Calculated properties

According to DFT-HSE06, rhombohedral LiCa3OsO6 (10-11) in R-3c, #167 (outermost layer half a plane of LiCa, subsurface O, from the bulk band edges) has a surface electron affinity of 2.14 eV.

At the DFT-HSE06 level, the (311) surface of Gd2CuO4 in Cmce (ending in half a plane of O over 2 O and Gd2O, from the bulk band edges) shows a surface electron affinity of 3.72 eV.

At the DFT-HSE06 level, triclinic Cs2H2SiP4O14 (001) in P-1, #2 (outermost layer O, subsurface Cs, from the bulk band edges) shows a surface electron affinity of 0.59 eV.

According to DFT (LDA), orthorhombic scandium sesquisulfide (001) in Fddd, #70 (10.9 Å thick film) has a surface electron affinity of 4.39 eV.

At the HSEsol level, orthorhombic GaAlNAs (110) in P2221, #17 (7.1 Å thick film) (remark: doubtful: this k-mesh is coarse for a metal) shows a surface electron affinity of 3.99 eV.

At the DFT-HSE06 level, monoclinic K3H5P4O14 (110) in C2/c, #15 (outermost layer H (out of KHPO2), subsurface half a plane of O, HPO, K, O, O, O, half a plane of O, HPO, KPO2 (out of KHPO2) and O, from the bulk band edges) shows a surface electron affinity of 0.33 eV.

According to DFT-r2SCAN, hexagonal stannous bromide (10-11) in P63/m, #176 (8.1 Å thick film) has a surface electron affinity of 3.18 eV.

At the DFT-r2SCAN level, a (010) film of dicalcium manganate (slab thickness of about 14 Å, indexed in the ordered cell, Ca atoms nearest the surface replaced with Pb) shows an electron affinity of 3.71 eV.

According to r²SCAN+rVV10, monoclinic GeVTe6 (20-1) in C2/m, #12 (outermost layer Te, subsurface Te and Te, from the bulk band edges) has a surface electron affinity of 4.55 eV.

According to DFT-HSE06, tetragonal Ga4SnSb2Se (001) in I-42m, #121 (outermost layer half a plane of Ga, subsurface 2 Sb, from the bulk band edges) has a surface electron affinity of 3.95 eV.

At the DFT-HSE06 level, hexagonal CaCuBi (10-10) in P63mc, #186 (8.0 Å thick film) (remark: doubtful) shows a surface electron affinity of 3.84 eV.

At the DFT-HSE06 level, the (11-23) surface of SmFe3(BO3)4 in R32 (ending in O over 2 O, O and Sm, from the bulk band edges) (remark: 4f levels left out) shows a surface electron affinity of 4.10 eV.

At the DFT-HSE06 level, orthorhombic Ba2SnS4 (100) in Ama2, #40 (outermost layer half a plane of Ba, subsurface S, from the bulk band edges) shows a surface electron affinity of 1.76 eV.

Experiment gives Ge (diamond, Fd-3m) a surface electron affinity of 4 eV (300 K). At the DFT-r2SCAN level, diamond-cubic germanium (100) (outermost layer Ge, subsurface Ge, from the bulk band edges) shows a surface electron affinity of 4.21 eV.

At the r²SCAN+rVV10 level, triclinic Ge4SeS3 (1-12) in P-1, #2 (outermost layer SeS, subsurface 2 S, from the bulk band edges) shows a surface electron affinity of 4.14 eV.

At the HSE06@PBE level, monoclinic AgBi2S3Cl (010) in P21/m, #11 (6.0 Å thick film) shows a surface electron affinity of 4.19 eV.

At the DFT-HSE06 level, orthorhombic KBi2CuS4 (100) in Cmc21, #36 (outermost layer KBi2CuS4, subsurface KBi2CuS4, from the bulk band edges) shows a surface electron affinity of 3.57 eV.

According to DFT-HSE06, monoclinic zinc fluoroborate (110) in C2/c, #15 (outermost layer F, subsurface B, from the bulk band edges) has a surface electron affinity of 3.18 eV.

At the DFT-HSE06 level, tetragonal BeZnSi2P4 (110) in I-4, #82 (outermost layer BeSiP2, subsurface ZnSiP2, from the bulk band edges) shows a surface electron affinity of 4.11 eV.

According to DFT-PBEsol, rhombohedral MgCd3S2Se2 (11-20) in R3m, #160 (8.4 Å thick film) has a surface electron affinity of 4.17 eV.

According to DFT (LDA), a sheet of zirconium(IV) sulfide has an electron affinity of 5.54 eV.

As measured, SiO2 (amorphous) has a surface electron affinity of 0.9 eV (300 K, approximate). At the DFT-r2SCAN level, monoclinic silicon dioxide (11-2) in C2/c, #15 (outermost layer O, subsurface O, from the bulk band edges) shows a surface electron affinity of 2.27 eV.

At the DFT-HSE06 level, the (11-20) surface of La3WO6(BO3) in P63 (ending in La over La and 2 O, from the bulk band edges) shows a surface electron affinity of 1.08 eV.

At the r²SCAN+rVV10 level, triclinic C24H18CuN2O8 (101) in P-1, #2 (outermost layer NH (out of C5O2NH4), subsurface C (out of C3OH), H (out of OH2) and C, from the bulk band edges) shows a surface electron affinity of 4.00 eV.

According to DFT-PBEsol, monoclinic K2CaSn2S4 (100) in C2/m, #12 (13.0 Å thick film) has a surface electron affinity of 2.98 eV.

According to DFT-r2SCAN, the (100) surface of ZnBeSe2 in P-4m2 (ending in BeSe over ZnSe, from the bulk band edges) has a surface electron affinity of 3.02 eV.

According to DFT-HSE06, monoclinic Mg2ZrO4 (20-1) in C2/m, #12 (outermost layer O, subsurface Mg, from the bulk band edges) has a surface electron affinity of 1.11 eV.

At the DFT-HSE06 level, 2H-silver gallate (10-11) (outermost layer half a plane of Ga, subsurface O, from the bulk band edges) shows a surface electron affinity of 3.60 eV.

According to r²SCAN+D3(BJ), the (010) surface of KAuSe in Cmcm (16.3 Å film) has a surface electron affinity of 2.27 eV.

According to r²SCAN+rVV10, triclinic C18H12CuKN2O2 (010) in P-1, #2 (outermost layer H, subsurface H (out of CH), half a plane of H, C, half a plane of C, C (out of C2H), half a plane of C, half a plane of C, H, CH (out of C2H), half a plane of C, H, N, half a plane of H, C (out of CH), H, 2 C, C and H, from the bulk band edges) has a surface electron affinity of 2.26 eV.

At the DFT-r2SCAN level, rhombohedral LiSbS2 (4-1-32) in R-3, #148 (outermost layer half a plane of Li6Sb6S10, subsurface S, from the bulk band edges) shows a surface electron affinity of 4.37 eV.

At the DFT-HSE06 level, triclinic BaCa2Ge3O9 (010) in P-1, #2 (outermost layer O, subsurface O, Ba, Ge and O, from the bulk band edges) shows a surface electron affinity of 2.46 eV.